{"compound": "rhombohedral Sc2Cu7", "space_group": "#166", "method": "r2SCAN meta-GGA", "plasma frequency [eV]": 4.14, "rms Fermi velocity [×10⁵ m/s]": 3.71, "resistivity times mean free path [×10⁻¹⁶ Ω m²]": 11.8, "lowest plasma frequency [eV]": 3.61, "highest plasma frequency [eV]": 5.03, "resistivity times mean free path along best axis [×10⁻¹⁶ Ω m²]": 8.84}